r2SCAN+rVV10 gives Pb2SeCTe5 (P3m1) a unit cell volume of 259.7 Å³ and a number of formula units Z of 1.
DFT-PBE gives GeC7 (P-43m) a cell volume V (8 atoms) of 57.95 Å³.
r2SCAN+D4 predicts that RbO2Cl (Cmcm) has a volume of the conventional unit cell (Z = 4) of 314.4 Å³.
DFT-PBE gives Li2PbSb2O7 (I4/mmm) a conventional cell volume of 297.3 Å³, a number of formula units Z of 2 and a volume per atom of 12.39 Å³.
DFT-HSE06 predicts that Gd3TaO4N2 (Cmc2_1) has a unit cell volume (Z = 4) of 589.2 Å³.
r2SCANh predicts that GaRuO4 (I4_1md) has a cell volume V (Z = 4) of 245.3 Å³.
DFT-r2SCAN gives YAgSn (P6_3mc) a unit-cell volume of 142.8 Å³ and a number of formula units Z of 2.
MACE-MPA-0 (machine-learned potential) gives B5AlSb3As3 (P3m1) a unit cell volume of 207.7 Å³, a number of formula units Z of 1 and a volume per atom of 17.30 Å³.
SCAN predicts that Nb2CAs MAX phase (P6_3/mmc) has a unit-cell volume of 114.1 Å³ and a number of atoms in the cell of 8.
r2SCAN+U gives K2Ni3F8 (C2/m) a conventional cell volume (Z = 2) of 385.3 Å³ and a volume per atom of 14.82 Å³.
DFT-r2SCAN predicts that Tl7Se8 (Fm-3m) has a unit cell volume of 1660 Å³ and a number of atoms in the cell of 60.
PET-OMat-S (machine-learned potential) predicts that In3Sn (I4/mmm) has a unit cell volume of 221.2 Å³ and a number of formula units Z of 2.